DFT results

crystal & space group & functional & remark & onset of direct absorption at 1 per μm [eV] & calculated onset above band gap [eV] & onset of direct absorption at 10 per μm [eV] & direct absorption at 589 nm [per μm] & efficiency of an ideal solar cell 0.5 μm thick by direct absorption [%] \\
\hline
K2RuF8 & C2/m & r2SCAN shifted to the HSE06 gap & - & 3.74 & 0.19 & 4.94 & 0.00 & 0.6 \\
rubidium promethium samarium oxide (Rb$_3$Pm$_2$SmO$_6$) & C2/m, no. 12 & r2SCAN shifted to the HSE06 gap & 4f levels left out & 5.00 & 0.10 & 5.36 & 0.00 & 0.0 \\
CmCO & C2/m, no. 12 & r2SCAN shifted to the HSE06 gap & - & 3.94 & 0.27 & 4.39 & 0.00 & 0.1 \\
rubidium terbium tin bromide (RbTbSnBr$_6$) & P312, no. 149 & r2SCAN+rVV10 shifted to the HSE06 gap & 4f levels left out & 4.21 & 0.00 & 4.30 & 0.00 & 0.0 \\
PbTlI$_2$Br & Cmcm, no. 63 & r2SCAN+rVV10 shifted to the HSE06 gap & - & 3.20 & 0.19 & 3.61 & 0.00 & 3.1 \\
cesium strontium neodymium bromide (CsSrNdBr$_6$) & P$\bar{3}$1c, no. 163 & r2SCAN+rVV10 shifted to the HSE06 gap & 4f levels left out & 5.70 & 0.02 & 5.75 & 0.00 & 0.0 \\
sodium tin fluoride (NaSnF$_5$) & C2/c, no. 15 & r2SCAN shifted to the HSE06 gap & - & 7.47 & 0.51 & 7.99 & 0.00 & 0.0 \\
C12H11IN2O & P-1 & r2SCAN+rVV10 shifted to the HSE06 gap & - & 4.04 & 0.09 & 4.07 & 0.00 & 0.0 \\
thallium lead bromide (Tl$_6$PbBr$_8$) & R$\bar{3}$, no. 148 & r2SCAN shifted to the HSE06 gap with spin–orbit coupling & - & 3.15 & 0.01 & 3.25 & 0.00 & 3.1 \\
dysprosium(III) bromide & C2/m, no. 12 & r2SCAN+rVV10 shifted to the HSE06 gap & 4f levels left out & 5.23 & 0.40 & 5.44 & 0.00 & 0.0 \\
C$_{18}$H$_{14}$O$_4$ & P$\bar{1}$, no. 2 & r2SCAN+rVV10 shifted to the HSE06 gap & - & 3.17 & 0.41 & 3.34 & 0.00 & 3.3 \\
Na3GaRh2O6 & C2/m & r2SCAN shifted to the HSE06 gap & - & 3.86 & 0.10 & 4.34 & 0.00 & 0.2 \\
potassium thorium molybdenum oxide (K$_8$ThMo$_6$O$_{24}$) & P$\bar{1}$, no. 2 & r2SCAN shifted to the HSE06 gap & - & 5.57 & 0.02 & 5.84 & 0.00 & 0.0 \\
Ba$_6$SrZrB$_6$O$_{18}$ & R$\bar{3}$, no. 148 & r2SCAN shifted to the HSE06 gap & - & 5.93 & 0.05 & 6.06 & 0.00 & 0.0 \\
CaMnOSe & Pnma & r2SCAN shifted to the HSE06 gap & - & 3.35 & 0.11 & 3.64 & 0.00 & 2.0 \\
Na2YCuF8 & P-1 & r2SCAN shifted to the HSE06 gap & - & 3.83 & 0.17 & 4.09 & 0.00 & 0.3 \\